Calculated properties

HSE06 predicts that hexagonal Ca6CoN5 (space group P63/mcm, hexagonal) has a computed electronic band gap of 1.85 eV.
r2SCAN+U and HSE06 gives Cs2V5O13 (space group I4mm) an elastic constant C11 of 62.4 GPa, an elastic constant C12 of 12.2 GPa, an elastic constant C13 of 6.1 GPa, an elastic constant C33 of 20.5 GPa, an elastic constant C44 of 12.4 GPa and an elastic constant C66 of 26.9 GPa.
WC predicts that trigonal TlNiAlF6 (space group P312, trigonal) ((0001) plane strained biaxially by +1.2%) has a largest local magnetic moment (spin contribution) of 1.698 Bohr magnetons.
r2SCAN predicts that tetragonal NpPS4 (space group I41/acd, tetragonal) has a per-axis rms displacement of Np atoms from equilibrium at 0 K of 0.034 Å, a per-axis rms displacement of P atoms from equilibrium at 0 K of 0.047 Å and a per-axis rms displacement of S atoms from equilibrium at 0 K of 0.056 Å.
r2SCAN+rVV10 predicts that monoclinic LiHC2O2 (space group P21/c, monoclinic) has a volume of 11.1 Å³/atom.
r2SCAN+rVV10 predicts that monoclinic Tl3Sc2CrSe6 (space group C2/m, monoclinic) has an abs(CQ) for Cr of 3.23 MHz and a highest NQR transition frequency for Cr of 1.80 MHz.
r2SCAN predicts that monoclinic CrAu8Al2 (space group C2/m, monoclinic) has an average Bader charge of Cr of 0.99 e, an average Bader charge of Au of -0.61 e and an average Bader charge of Al of 1.93 e.
r2SCAN gives the (100) surface of KCu4S3 (space group P4/mmm) (ending in half a plane of Cu2S2 over KCu2S) a surface energy γ of 0.45 J/m2.
r2SCAN predicts that the monoclinic MgNiAl3 (001) surface (space group P21/m, monoclinic) (non-spin-polarized) has a surface energy γ of 1.18 J/m2.
r2SCAN gives rhombohedral CuIn2Bi (space group R3m, rhombohedral) (external pressure of 3 GPa) a lattice parameter a of 4.318 Å, a lattice parameter c of 17.50 Å, a density ρ of 8.854 g/cm3, an average nearest-neighbor distance of 2.710 Å, a shortest Bi–neighbor distance in the first coordination shell of 2.790 Å and a longest center-to-vertex distance in the Bi coordination polyhedron of 3.157 Å.
r2SCAN predicts that monoclinic Li2GeO3 (space group C2/m, monoclinic) has a hole mass 4° off [101] of 1.3 m_e, a m*h,b of 3.1 m_e and a hole mass 6° off [10−1] of 3.8 m_e.
r2SCAN with HSE06's shift gives glassy Hf0.6Si0.4O2 (remark: a learned potential made the glass) a computed Eg (Tauc) of 6.00 eV and an index of refraction at 633 nm of 1.842.
HSE06 predicts that tetragonal GdRuIrSi2 (space group I-4m2, tetragonal) has a computed electronic band gap of 0.00 eV.
G0W0@r2SCAN predicts that hexagonal Mg2SbN (space group P63/mmc, hexagonal) has a hot-electron lifetime at 2 eV (G0W0) of 11.0 fs, a hot-electron inelastic mean free path at 2 eV calculated with G0W0 of 16.9 nm, a hot-electron inelastic mean free path at 5 eV calculated with G0W0 of 3.0 nm, a G0W0 quasiparticle lifetime of holes 2 eV below the Fermi level of 15.8 fs and a hot-hole inelastic mean free path λh at 2 eV from one-shot GW of 8.9 nm.
r2SCAN predicts that beta-HfB2O5 has a fully quasi-harmonic mean linear thermal expansivity at T = 300 K computed with r2SCAN of 4.5 ×10⁻⁶ K⁻¹, a fraction of the positive contribution to thermal expansion canceled by modes with negative Grüneisen parameters at 300 K (r2SCAN) of 0.00 % and a ratio of lattice thermal conductivity to coefficient of linear thermal expansion at 300 K (r2SCAN) of 3.00 MW/m.
r2SCAN predicts that ScBiGa2O6 (space group P-3) (on the lattice of YScGa2O6) has an electron effective mass m* of 1.04 m_e.